DFT results

Calculations on BaSi7P10 (space group P1) with full matrix elements in PBEsol, on HSE06's bands (remark: not converged) yield a μ_h from full matrix elements of 17 cm²/(V s).